La7Ni16 (I-42m)
functional: r2SCAN meta-GGA
net moment per formula unit: 0.00 μB